1. Ba2Cu2Te2S (C2/m, #12): r2SCAN+rVV10 n-type DOS effective mass 0.78 m_0, NC (300 K) 1.7e+19 cm⁻³, CB1–CB2 separation 0.94 eV, effective mass of holes 0.72 m_0, mdh* 2.5 m_0, effective density of states for holes at T = 300 K 1e+20 cm⁻³